Computed values

At the DFT-r2SCAN level, Ba2 Cs1 O5 Ta1 in Immm, #71 shows a unit cell volume (18 atoms) of 327.6 Å³. According to DFT-HSE06, Cu1 Mn1 O6 Sr4 in C2/m, #12 has a volume of the unit cell (24 atoms) of 360.8 Å³. At the DFT-r2SCAN level, Mg2RuIrZn2 in Pm shows a cell volume V (6 atoms) of 88.15 Å³ and a volume per atom of 14.69 Å³. At the DFT-r2SCAN level, Ba3 In6 Sn5 in Pmmn, #59 shows a volume of the unit cell of 889.6 Å³, a number of atoms in the cell of 28 and a volume per atom of 31.77 Å³. According to DFT-PBEsol, Al1 As4 Ga6 N3 in Imm2, #44 has a unit cell volume of 480.5 Å³, a number of formula units Z of 2 and a volume per atom of 17.16 Å³. According to DFT-PBEsol, La2 Nb2 O9 Si1 in C2/m, #12 has a volume of the conventional unit cell (Z = 4) of 715.8 Å³. According to DFT-PBEsol, SrZn2P2 in P-3m1 has a cell volume of 99.62 Å³ and a number of formula units Z of 1. At the DFT-PBEsol level, Al3 Ga4 P3 Sb4 in R3m, #160 shows a cell volume V (hexagonal axes) of 1052 Å³, a number of atoms in the cell of 42 and a volume per atom of 25.06 Å³. According to DFT-PBEsol, Mo1 N4 Nb2 Ti1 in P-3m1, #164 has a cell volume V of 81.32 Å³ and a number of atoms in the cell of 8. At the DFT-r2SCAN level, Be1 Co2 Si1 in Fm-3m, #225 shows a unit-cell volume (16 atoms) of 150.2 Å³. At the MACE-MPA-0 (machine-learned potential) level, cubic antiperovskite Sr3SiO in Pm-3m shows a unit cell volume of 128.5 Å³, a number of formula units Z of 1 and a volume per atom of 25.71 Å³. At the r²SCAN+D3(BJ)-ATM level, Bi2 Ge1 Mg1 in I-42d, #122 shows a cell volume V of 542.3 Å³ and a number of atoms in the cell of 16.